Computed values

Formula & Space group & Case & Functional & Remark & Result & experiment \\
\hline
DyNiP & P63/mmc & - & DFT-r2SCAN & - & average Bader charge of Dy 1.68 e; average Bader charge of Ni -0.46 e; average Bader charge of P -1.22 e & - \\
Ta4Nb3Rh & P4/mmm & - & DFT-r2SCAN & - & elastic tensor component C11 279 GPa; elastic tensor component C12 181 GPa; elastic tensor component C13 158 GPa; elastic tensor component C33 290 GPa; elastic tensor component C44 52.4 GPa; elastic tensor component C66 57.3 GPa & - \\
NaBa3TaO6 & R-3c & Na on Ta's site & r²SCAN with HSE06 band edges & - & emission linewidth at 300 K for electron capture by the -3 charge state 0.49 eV & - \\
Zr3GeO8 & I-42m & - & DFT-PBEsol & - & calculated minimum direct band gap 4.188 eV & - \\
MoN2 & P63/mmc & - & HSE06 + SOC & - & intrinsic Seebeck coefficient at 900 K 197 uV/K & - \\
Cs2PtCl6(111) (Fm-3m)/PbF2(111) (Fm-3m) junction & - & - & r²SCAN+rVV10 with HSE06 band edges & - & VBO (Cs2PtCl6 relative to PbF2) -0.176 eV; CBO (Cs2PtCl6 relative to PbF2) -2.45 eV & - \\
Sc16Ge15MoO56 & C2/m & - & DFT-HSE06 & - & calculated VBM–CBM gap 2.1 eV & - \\
K3H2I & P-3m1 & - & r²SCAN+rVV10 & - & energy above hull (E_hull) 55 meV per atom; cohesive energy of the solid 2.20 eV/atom; ρ 2.33 g/cm³; DFT+SOC formation energy -0.711 eV/atom & - \\
KLiSnS2 & C2/m & at 4 GPa & DFT-r2SCAN & - & lowest Γ-point phonon frequency excluding acoustic modes (imaginary reported as negative) 26.58 cm⁻¹ & - \\
AgTaO3/Ba0.5Ca0.5TiO3 heterostructure, (001) orientation, at the in-plane lattice constant of Ba0.5Ca0.5TiO3 & - & - & a dielectric-dependent hybrid + SOC & this method failed a lab check: barrier for electrons & CBO (Ba0.5Ca0.5TiO3 relative to AgTaO3) -0.194 eV & - \\
ZrVPt6 & P4/mmm & - & DFT-r2SCAN & - & V magnetic moment 1.73 Bohr magnetons & - \\
NdPdBi & F-43m & at 300 K & r²SCAN+rVV10 & - & 50% thermal conductivity accumulation frequency at 100 nm grain size 63 cm⁻¹; 90% thermal conductivity accumulation frequency at 100 nm grain size 106 cm⁻¹ & - \\
In3Ga2P2Sb3 & R3m & +1% uniaxial deformation along [0001], cell otherwise fixed & DFT-r2SCAN & - & lowest Γ-point phonon frequency excluding acoustic modes (imaginary reported as negative) 29.40 cm⁻¹ & - \\
As_Si substitutional impurity at the CoSi(001)∥Si(001) interface & - & 1.35 x 10^14 cm^-2 & DFT-HSE06 & a nearly equal site gives another shift; an idealized interface; the same calculation in r2SCAN failed its lab check & electron barrier height 0.47 eV; p-type Schottky barrier height 0.68 eV & - \\
Sn2Ge3S2Se3 & R3m & - & PET-OMat-S (machine-learned potential) & - & V/N 25 Å^3/atom & - \\
Ti3RhPd2 & Pmmm & - & DFT-r2SCAN & - & V/N 15 Å^3/atom & - \\
CuAlSe2 & R3m & - & DFT-r2SCAN & - & elastic tensor component C11 115 GPa; elastic tensor component C12 55.9 GPa; elastic tensor component C13 31.3 GPa; elastic tensor component C33 103 GPa; elastic tensor component C44 21.3 GPa; elastic tensor component C14 -8.0 GPa & - \\
In2Se & P63/mmc & - & r²SCAN+rVV10 & - & Vzz at the In nucleus -3.17 ×10²¹ V/m²; EFG asymmetry (In) 0.00; magnitude of the In quadrupole coupling constant 59.2 MHz; highest-frequency In NQR line 9.86 MHz; Vzz at the Se nucleus 2.21 ×10²¹ V/m²; EFG asymmetry (Se) 0.00 & - \\
NaMnAs & P4/nmm & at a temperature of 600 K & DFT-r2SCAN & - & frequency ω at which the normalized cumulative κL reaches 50% 61 cm⁻¹; frequency ω at which the normalized cumulative κL reaches 90% 149 cm⁻¹ & - \\
luzonite-type Ga3AlAs4 & - & Ga 2p3/2 level & DFT-HSE06 & - & binding energy below the valence band edge 1113.64 eV & - \\
Fr2AgGaCl6 & Fm-3m & - & r²SCAN+rVV10 & - & energy above hull (E_hull) 18 meV per atom; ρ 5.15 g/cm³; DFT+SOC formation energy -1.671 eV/atom & - \\
Zr2Pd9In & P4/mmm & - & DFT-r2SCAN & - & Zr 4d projected DOS at the Fermi level (states/eV per Zr atom) 0.34; Pd 4d projected DOS at the Fermi level (states/eV per Pd atom) 0.066; In 5s projected DOS at the Fermi level (states/eV per In atom) 0.067; In 5p projected DOS at the Fermi level (states/eV per In atom) 0.22 & - \\
FrNa2PS4 & I-42m & - & r²SCAN+rVV10 & - & energy above hull (E_hull) 35 meV per atom; ρ 3.25 g/cm³; DFT+SOC formation energy -1.070 eV/atom & - \\
Nb4Mo3Ir & Pmmm & - & DFT-r2SCAN & - & Nb 4d projected DOS at the Fermi level (states/eV per Nb atom) 0.40; Mo 4d projected DOS at the Fermi level (states/eV per Mo atom) 0.75; Ir 5d projected DOS at the Fermi level (states/eV per Ir atom) 0.64 & - \\
pyrochlore Bi2Zr2O7 & - & - & DFT-r2SCAN & - & V/N 14 Å^3/atom & - \\
W3SeS & Cmcm & - & r²SCAN+D3(BJ) & - & V/N 17 Å^3/atom & - \\
Al2O3 & R-3 & - & DFT-r2SCAN & - & lowest Γ-point phonon frequency excluding acoustic modes (imaginary reported as negative) 286.8 cm⁻¹; κl,avg (300 K) 25.11 W m⁻¹ K⁻¹; lattice thermal conductivity κ⊥ (normal to c) at 300 K 27.58 W m⁻¹ K⁻¹; lattice thermal conductivity κL along c at 300 K 20.17 W m⁻¹ K⁻¹; κl,avg (300 K, no isotope scattering) 25.13 W m⁻¹ K⁻¹ & Al2O3 (corundum, R-3c): thermal conductivity = 0.3 W/(cm K) (in the basal plane, 298 K); Al2O3 (sapphire (α), R-3c): thermal conductivity = 30 W/(m K) (300 K); Al2O3 (sapphire, R-3c): thermal conductivity = 0.4 W/(cm K), or 40 W/(m K) (single crystal, along c, 300 K) \\
BaLaZn4 & P6/mmm & - & DFT-r2SCAN & - & electron occupation of the 3d subshell per zinc atom 10; EF-referenced center of mass of the occupied Zn 3d partial DOS -7.21 eV & - \\
W2RuIr9 & P4/mmm & - & DFT-r2SCAN & metallic, and in good metals electrons carry most of the heat & bulk-to-shear modulus ratio 1.54; longitudinal sound velocity 5.58 km/s; shear sound velocity 3.29 km/s; average acoustic velocity 3.65 km/s; Debye temperature θD 447 K; minimum lattice thermal conductivity 1.1 W m⁻¹ K⁻¹ & - \\
MnRhPt2 & P4/mmm & - & DFT-r2SCAN & - & shear modulus 108 GPa; tensile modulus 280 GPa; ν 0.29; ρ 15.6 g/cm³; bulk modulus 224 GPa; universal elastic anisotropy index 0.43 & - \\
CsFeO2 & I-42d & - & DFT-r2SCAN & - & ρ 4.99 g/cm³; cohesive energy of the solid 4.54 eV/atom & - \\
Th(C2O4)2·4H2O & C2/c & - & r²SCAN + SOC & - & SOC-induced valence-band spin splitting 0.00 meV; k-linear spin-splitting coefficient of the valence band 0.00 eV Å; conduction-band spin splitting 0.00 meV; k-linear conduction-band spin-splitting coefficient 0.00 eV Å & - \\